At the PBE0 level, MgHfO3 [R3c, #161] shows a unit cell volume (hexagonal axes) of 341.1 Å³, a number of atoms in the cell of 30 and a volume per atom of 11.37 Å³.

According to PBEsol, CrCo5 [Cm] (remark: doubtful) has a unit cell volume (12 atoms) of 123.4 Å³.

At the r²SCAN level, IrIn2 [I4/mcm] shows a cell volume V (12 atoms) of 240.9 Å³.

At the r²SCAN level, Mn2O3 [C2/c] shows a unit-cell volume of 204.2 Å³ and a number of formula units Z of 4.

At the r²SCAN level, TaWN2 [P4/mmm, #123] shows a cell volume V of 41.83 Å³ and a number of formula units Z of 1.

At the r²SCAN level, SrCu2S2 [I4/mmm, #139] shows a cell volume V of 179.3 Å³, a number of atoms in the cell of 10 and a volume per atom of 17.93 Å³.

At the r²SCAN level, Mn2Fe3Ge3 [P63/mmc] shows a unit-cell volume of 638.9 Å³, a number of formula units Z of 6 and a volume per atom of 13.31 Å³.

According to PBEsol, Hg2SeTe [I-42d, #122] has a unit cell volume of 504.8 Å³ and a number of formula units Z of 4.